According to r²SCAN+rVV10 with the gap of HSE06, with independent particles, orthorhombic SnCdN2 has an extinction coefficient κ of the film at a wavelength of 193 nm of 1.07 and a real part of the film's complex refractive index at 193 nm of 2.17.
At the r²SCAN+rVV10, with independent particles level, La4GeSbTe2 [P2/m] shows an extinction coefficient κ of the film at a wavelength of 193 nm of 2.11 and a real part of the film's complex refractive index at 193 nm of 1.60.
According to r²SCAN with the gap of HSE06, with independent particles, VCuAgO4 [Pnma] has an extinction coefficient κ of the film at a wavelength of 193 nm of 1.05 and a real part of the film's complex refractive index at 193 nm of 2.51.
According to r²SCAN, with independent particles, Al3YGe3 [R-3] has an extinction coefficient κ of the film at a wavelength of 193 nm of 2.57, a real part of the film's complex refractive index at 193 nm of 0.85 and a film thickness required to reach an optical density of 3 at 193 nm of 44 nm.
According to r²SCAN with the gap of HSE06, with independent particles, TaFe7O12 [P1] has an extinction coefficient κ of the film at a wavelength of 193 nm of 1.26 and a real part of the film's complex refractive index at 193 nm of 2.05.